DFT results

- Co₅NiPt₂ in P4/mmm: r²SCAN total magnetic moment 11.35 μB/formula unit
- H₂HfMn₂Ti₂ in I4/mmm: r²SCAN total magnetic moment per formula unit 3.40 μ_B